First-principles data

zinc tin antimonide ZnSnSb₂ (space group R32) by DFT (r2SCAN) => conventional cell volume (hexagonal axes) 1423 Å³, number of formula units Z 9